When the (110) ZrNb₄Mn₅ surface (space group #123) (8.6 Å thick film) is calculated with MS-PBEl (remark: doubtful: it includes the strain energy of another functional's geometry), the surface energy is 2.6 J/m². When Ag3OsF8 (space group P2) is calculated with r2SCAN+rVV10, the volume is 15 Å³ per atom. We ran r2SCAN on amorphous Co₇₉Hf₁₄W₇ (remark: a learned potential made the glass) and found that its density is 11.141 g/cm³, its mean coordination is 12.52, its mean bond length is 2.621 Å and its formation energy is 0.032 eV/atom. When PaFe₄P₁₂ (space group #204) is calculated with r2SCAN, the site moments (Pa) is 0.77 μB. We ran r2SCAN+D3(BJ) on CsKS2 (space group Imm2) and found that its mean electron mass is 0.73 electron masses. When BaCoTeO₆ (space group #5) is calculated with r2SCAN+U, the Neel temperature is 3.5 K, the mean field temperature is 5.0 K, the Curie Weiss temperature is -2.5 K, the magnon bandwidth is 3.2 meV, the fastest magnon speed is 1.2 km/s and the slowest magnon speed is 0.63 km/s. We ran r2SCAN+DMFT at 600 K with a fixed double counting, paramagnetic on Sc₂Co₂Ru₂SnSb (space group #99) (double counting: fixed, bands: r2scan, kelvin: 600) and found that its paramagnet's gap by DMFT is 0.0 eV, its paramagnet's largest lasting local moment along one axis by DMFT is 0.39 μB and its largest instantaneous local moment along one axis by DMFT is 1.40 μB. When ordered Mg₂IrGe₀.₅Si₀.₅ (space group #187) is calculated with r2SCAN, the absorption of a small sphere in water (400 to 700 nm) is 17 μm²/μm³ and the absorption of a small sphere in water (700 to 1350 nm) is 4.7 μm²/μm³.